{"compound": "Ni₂Sc₂O₇", "space_group": "Fd3̄m", "system": "interstitial Sc (Scᵢ), in equilibrium with the host's decomposition products", "method": "r²SCAN with HSE06 band edges", "midgap formation energy [eV]": 3.89}
{"compound": "laurionite-type Pb(OH)I", "system": "Pb vacancy (VPb), in equilibrium with the host's decomposition products", "method": "r²SCAN with HSE06 band edges", "midgap formation energy [eV]": 1.00}
{"compound": "NaTlBaO₃", "space_group": "Cc", "method": "r²SCAN", "hydrogenic donor binding energy [meV]": 12.9, "donor Bohr radius [Å]": 22.4, "static dielectric constant for point-charge screening": 24.9}
{"compound": "Ti₄CuAl₃", "space_group": "Pmma", "method": "r²SCAN", "DOS(EF) [per eV per atom]": 0.52}